Q: What does r2SCAN give for the calcium gold zinc nitride Ca₂AuZnN (space group P2₁/m)?
A: The energy above the convex hull is 53 meV per atom, the cohesive energy is 3.52 eV per atom, the density of states at the Fermi level is 0.35 per eV per atom, the γ_band is 4.10 mJ/(mol K²), the crystallographic density D_x is 6.16 g/cc and the formation energy with SOC is -0.750 eV per atom.

Q: What does r2SCAN give for the Zr-Pd-Cu compound Zr₂Pd₃Cu₂ (space group C2/m)?
A: The energy above the convex hull is 54 meV per atom, the cohesive energy is 5.04 eV per atom, the density of states at the Fermi level is 0.42 per eV per atom, the γ_band is 6.86 mJ/(mol K²) and the crystallographic density D_x is 9.46 g/cc.

Task: estimate the r2SCAN result for Eu₆CrSi₂S₁₄ (space group P3).
Answer: energy above the convex hull 8 meV per atom, cohesive energy 4.59 eV per atom, density of states at the Fermi level 0.86 per eV per atom, γ_band 46.5 mJ/(mol K²) and crystallographic density D_x 4.77 g/cc

Q: What does r2SCAN give for the V-Pd-Cd compound VPd₆Cd (space group P4/mmm)?
A: The energy above the convex hull is 0.0 meV per atom, the cohesive energy is 4.11 eV per atom, the density of states at the Fermi level is 0.62 per eV per atom, the γ_band is 11.60 mJ/(mol K²) and the crystallographic density D_x is 10.99 g/cc.